DFT results

Within r2SCAN, ScPaVO6 (space group #5) is found to have a net spin moment of 0.11 μ_B/atom. Mo3C2H (space group #187) was studied in r2SCAN, where its net spin moment equals 0.00 μ_B/atom. Fe4Ir (space group #87) was studied in r2SCAN, where its net spin moment equals 2.40 μ_B/atom. Rb2SrBeH6 (space group P3) was studied in r2SCAN, where its net spin moment equals 0.00 μ_B/atom. Within r2SCAN, CrTi4Se8 (space group #166) is found to have a net spin moment of 0.44 μ_B/atom. Within PBEsol+SOC, WMnO4 (space group #65) is found to have a net spin moment of 0.00 μ_B/atom. LiFeSi (space group #11) was studied in r2SCAN, where its net spin moment equals 0.00 μ_B/atom. Within r2SCAN+SOC, OsRuFe2P4 (space group Pm) (remark: doubtful: the run may have ended in a false, metastable or unconverged electronic or spin state) is found to have a net spin moment of 0.11 μ_B/atom.